With r2SCAN, we obtain for triclinic BaN₃W (space group P1) a hole mass (at 19° from [111]) of 0.86 m_e, a hole mass (at 7° from [1−11]) of 0.98 m_e and a hole mass (at 26° from [1−1−1]) of 6.2 m_e.
Calculations on Hf2(AsO4)2(SO4) (space group Cc) with r2SCAN yield a hole mass (along c) of 3.2 m_e and a hole mass (along b) of 15 m_e.
Calculations on K3YSb2Te6 (space group C2/m) with r2SCAN+rVV10 yield a hole mass (along a) of 0.43 m_e, a hole mass (along b) of 0.43 m_e and a hole mass (normal to the ab plane) of 22 m_e.
With r2SCAN+U+rVV10, we obtain for hexagonal Br₉K₃Mo₂ (space group P6₃/m) a hole mass (in the ab plane) of 3.7 m_e.
Calculations on monoclinic AgMnSe₂ (space group Pm) with r2SCAN yield a hole mass (at 12° from [10−1]) of 0.35 m_e, a hole mass (at 2° from [101]) of 0.66 m_e and a hole mass (along b) of 0.81 m_e.
Calculations on C11H8ClN3O (space group P-1) with r2SCAN+rVV10 yield a hole mass (at 9° from [111]) of 3.0 m_e, a hole mass (at 17° from [1−10]) of 7.9 m_e and a hole mass (at 8° from [10−1]) of 16 m_e.
With r2SCAN+rVV10, we obtain for orthorhombic Au₂O₇Te₂ (space group Pba2) a hole mass (along b) of 2.8 m_e, a hole mass (along c) of 2.9 m_e and a hole mass (along a) of 11 m_e.
Calculations on monoclinic InLi₄O₆Sb (space group C2) with r2SCAN yield a hole mass (at 7° from the normal to the ab plane) of 2.0 m_e, a hole mass (along b) of 2.3 m_e and a hole mass (at 7° from a) of 3.7 m_e.